Computed values

ZrNbN (P4/nmm) by r²SCAN, quasi-harmonic to first order, at constant pressure, with the electrons' part, if any => C$_{P}$ (r²SCAN, T = 300 K) 64.5 J/(mol K)
Sc$_{3}$Co$_{2}$Ga (P4/mmm), -1.2% uniaxial strain along [001] by PBEsol+DMFT => Sommerfeld constant 17.298 mJ/(mol K²)
HfCoCuAl (Pmm2) by PBEsol+DMFT => Sommerfeld constant 8.308 mJ/(mol K²)
double perovskite Sr$_{2}$InTaO$_{6}$ by r²SCAN => C$_{V}$,m at 50 K 41 J/(mol K), C$_{V}$,m at 100 K 101 J/(mol K), C$_{V}$,m at 200 K 170 J/(mol K), C$_{V}$,m at 298 K 203 J/(mol K), C$_{V}$,m at 600 K 235 J/(mol K), C$_{V}$,m at 1000 K 244 J/(mol K)
CaAu$_{10}$Bi (Pmmm) by r²SCAN => energy above hull (E$_{hull}$) 47 meV/atom, crystal binding energy relative to isolated atoms 3.40 eV atom⁻¹, DOS at E$_{F}$ 0.35 per eV per atom, γ$_{bare}$ 9.8 mJ/(mol K²), D$_{calc}$ 14.81 g/cm3, E$_{form}$ (SOC) -0.189 eV atom⁻¹
amorphous Zr$_{0.85}$La$_{0.15}$O$_{1.4}$N$_{0.35}$ by r²SCAN+rVV10 (remark: a learned potential made the glass) => vibrational entropy S$_{vib}$ at 300 K 2.41 k_B per atom, E$_{ZPE}$ 65.4 meV/atom
Ca$_{3}$Pt$_{7}$Al$_{2}$ (R-3m) by r²SCAN => energy above hull (E$_{hull}$) 5 meV/atom, crystal binding energy relative to isolated atoms 5.50 eV atom⁻¹, DOS at E$_{F}$ 0.38 per eV per atom, γ$_{bare}$ 10.8 mJ/(mol K²), D$_{calc}$ 11.69 g/cm3, E$_{form}$ (SOC) -1.043 eV atom⁻¹
Ca$_{2}$MgPd$_{2}$ (C2/c) by r²SCAN => energy above hull (E$_{hull}$) 9 meV/atom, crystal binding energy relative to isolated atoms 3.46 eV atom⁻¹, DOS at E$_{F}$ 0.43 per eV per atom, γ$_{bare}$ 5.10 mJ/(mol K²), D$_{calc}$ 4.62 g/cm3